Simulation summary

Formula & Space group & Theory & Calculated VBM-to-CBM gap of the insulating spin channel [eV] \\
\hline
Ce3HfO7 & Cmcm & r2SCAN+U & 3.95 \\
CoIrCl6 & P1 & r2SCAN+U+rVV10 & 2.48 \\
Eu2Mo2O7 & R-3m & r2SCAN+U & 3.86 \\
trigonal Ba$_{3}$Mn$_{2}$MoO$_{9}$ (barium manganese molybdenum oxide) & P$\bar{3}$m1 & r2SCAN+U & 2.41 \\
SrV4O8 & C2/m & r²SCAN & 3.68 \\
orthorhombic ZnNi$_{4}$O$_{6}$ (zinc nickel oxide) & Cmcm & r2SCAN+U & 2.32 \\
tetragonal Rb$_{2}$IrBrCl$_{5}$ & I4mm & r2SCAN+rVV10 & 2.19 \\
monoclinic AcNp$_{2}$O$_{8}$ (actinium neptunium oxide) & C2/m & r²SCAN & 1.94 \\
cubic K$_{2}$LiCdF$_{6}$ (potassium lithium cadmium fluoride) & Fm$\bar{3}$m & r²SCAN & 6.74 \\
triclinic Ag$_{2}$CrF$_{6}$ (silver chromium fluoride) & P$\bar{1}$ & r2SCAN+U & 2.83 \\